Formula & Space group & Method & Result \\
\hline
beta-brass (ZnCu) & - & r2SCAN+rVV10 & unit cell volume 24.69 Å³; number of formula units Z 1 \\
Hg2STe & P3m1 & SG4 & unit cell volume 358.4 Å³; number of formula units Z 3 \\
Sn2SiGeSe8 & Pmmm & DFT-PBEsol & unit cell volume 299.2 Å³; number of atoms in the cell 12 \\
BaNd$_{2}$Cr$_{2}$O$_{7}$ & #139 & DFT-r2SCAN & cell volume 306.0 Å³; number of atoms in the cell 24 \\
ZrTa$_{2}$NbB$_{4}$ & #25 & DFT-r2SCAN & conventional cell volume 94.46 Å³; number of formula units Z 1 \\
Au2Ga & Pnma & DFT-r2SCAN & unit-cell volume (Z = 4) 219.6 Å³; volume per atom 18.30 Å³ \\
hcp metallic lithium & #194 & MEAM (force field) & unit-cell volume 42.52 Å³; number of atoms in the cell 2 \\
FrLuS$_{2}$ & #166 & DFT-r2SCAN & cell volume (hexagonal axes, Z = 3) 343.4 Å³ \\
HfFe$_{4}$Ga & #216 & DFT-r2SCAN & unit cell volume 324.0 Å³; number of formula units Z 4 \\
Ta$_{2}$Os & #139 & DFT-r2SCAN & conventional cell volume 99.60 Å³; number of atoms in the cell 6 \\
V$_{4}$FeS$_{8}$ & #216 & SevenNet-0 (machine-learned potential) & unit-cell volume 884.3 Å³; number of formula units Z 4 \\
La$_{2}$Zn$_{5}$Ge & #63 & DFT-r2SCAN & volume of the conventional unit cell (Z = 4) 653.4 Å³ \\
KZn4As3 & R-3m & DFT-r2SCAN & unit-cell volume (hexagonal axes, 24 atoms) 523.2 Å³ \\
thallous selenide & #164 & MACE-MPA-0 (machine-learned potential) & unit-cell volume 106.0 Å³; number of formula units Z 1 \\
VSnO$_{2}$ & #166 & DFT-r2SCAN & cell volume V (hexagonal axes, Z = 3) 162.2 Å³; volume per atom 13.52 Å³ \\
Li2TiN2 & P-3m1 & DFT-r2SCAN & volume of the unit cell (5 atoms) 43.70 Å³ \\
CuPt-ordered Ga2SbAs & R3m & DFT-PBEsol & cell volume V (hexagonal axes, 12 atoms) 310.9 Å³ \\
monoclinic InGaAl2BSb5 & Cm & DFT-r2SCAN & conventional cell volume 558.1 Å³; number of atoms in the cell 20 \\
CuBiSb$_{2}$ & #147 & r2SCAN+rVV10 & unit cell volume (Z = 10) 1089 Å³ \\
Mg$_{5}$ZrPd$_{3}$Zn$_{3}$ & #44 & SOGGA & conventional cell volume 397.6 Å³; number of atoms in the cell 24 \\
tetravanadium heptoxide & #2 & HSEsol & cell volume (22 atoms) 215.4 Å³ \\
ZrTiN$_{2}$ & #166 & DFT-PBEsol & conventional cell volume (hexagonal axes) 126.9 Å³; number of formula units Z 3 \\
Ga$_{3}$AlNP$_{3}$ & #25 & DFT-r2SCAN & unit cell volume 140.0 Å³; number of atoms in the cell 8 \\
Hf2TaC2N & P3m1 & PET-OMAD-S (machine-learned potential) & unit cell volume (6 atoms) 69.25 Å³; volume per atom 11.54 Å³ \\